Within r2SCAN with hybrid band edges, the Ta0.9La0.1O2.4/GaN interface (remark: a learned potential made the glass; this method failed a lab check: barrier for electrons) is found to have a conduction band offset (insulator minus the semiconductor) of 1.29 eV.
Within r2SCAN+rVV10 with HSE06 band edges, a Ta2Se(001) contact on SiC(110) [F-43m] (remark: this method failed a lab check: a barrier's change between two metals on one substrate) is found to have an n-type SBH of 0.43 eV and a p-type SBH of 1.80 eV.
Within r2SCAN+rVV10 with HSE06 band edges, a film of Pd(001) on SrSnO3(001) is found to have an n-type SBH of 0.78 eV.
P-3m1 Ti2O(10-10) on P4/nmm PbBrF(001) was studied in r2SCAN+rVV10 with HSE06 band edges (remark: this method failed a lab check: a barrier's change between two metals on one substrate), where its n-type SBH equals 0.461 eV and its p-type SBH equals 2.80 eV.
Zr3Ir on Si(110) was studied in r2SCAN with HSE06 band edges (remark: this method failed its lab check), where its n-type SBH equals 0.21 eV and its p-type SBH equals 0.91 eV.
Within r2SCAN+rVV10 with HSE06 band edges, Fm-3m Pd(111) on R3m ZrCl2(0001) (remark: this method failed a lab check: a barrier's change between two metals on one substrate) is found to have an n-type SBH of 1.15 eV and a p-type SBH of 0.214 eV.
Within r2SCAN with HSE06 band edges, ZnS(001) with an Er overlayer (remark: this method failed a lab check: a barrier's change between two contacts on one III–V crystal; this method failed a lab check: a barrier's change between two nitrides or other such compounds on Si or Ge; 4f levels left out) is found to have an n-type SBH of 1.39 eV and a p-type SBH of 1.97 eV.
a CrSb(10-10) contact on Si3Ge(210) [diamond structure (310)] was studied in r2SCAN+rVV10 with HSE06 band edges (remark: this method failed a lab check: a barrier's change between two metals on one substrate), where its n-type SBH equals 0.499 eV and its p-type SBH equals 0.326 eV.
Ir(001) on Al2O3(01−12) (corundum structure) was studied in r2SCAN+rVV10 with HSE06 band edges, where its n-type SBH equals 4.53 eV.
Within r2SCAN+rVV10 with HSE06 band edges, a ScAl3(100) contact on Cu2SiSe3(010) (remark: this method failed a lab check: a barrier's change between two metals on one substrate) is found to have an n-type SBH of 0.643 eV and a p-type SBH of 0.771 eV.
Within r2SCAN with HSE06 band edges, InGaAs2(001) with a TiRu overlayer (remark: this method failed its lab check) is found to have an n-type SBH of -0.23 eV and a p-type SBH of 0.75 eV.
Within r2SCAN with HSE06 band edges, PdSi on AlN(000-1) (remark: this method failed its lab check) is found to have an n-type SBH of 2.07 eV and a p-type SBH of 3.54 eV.
Within r2SCAN with HSE06 band edges, Cu on InGaP2(001) (remark: this method failed a lab check: a barrier's change between two contacts on one III–V crystal; this method failed a lab check: a barrier's change between two nitrides or other such compounds on Si or Ge) is found to have an n-type SBH of 0.81 eV and a p-type SBH of 0.92 eV.
ErSi on InGaP2(001) was studied in r2SCAN with HSE06 band edges (remark: this method failed a lab check: a barrier's change between two contacts on one III–V crystal; this method failed a lab check: a barrier's change between two nitrides or other such compounds on Si or Ge; 4f levels left out), where its n-type SBH equals 0.54 eV and its p-type SBH equals 1.19 eV.
TaRu on Ge(110) was studied in r2SCAN with HSE06 band edges (remark: this method failed its lab check), where its n-type SBH equals 0.59 eV and its p-type SBH equals 0.06 eV.
Within r2SCAN with HSE06 band edges, 3C-SiC(110) with a Ru2Si overlayer (remark: this method failed its lab check) is found to have an n-type SBH of 0.76 eV and a p-type SBH of 1.46 eV.